Computed values

* intermetallic CaMgZn (space group No. 38): DFT (r2SCAN) incompressibility 38 GPa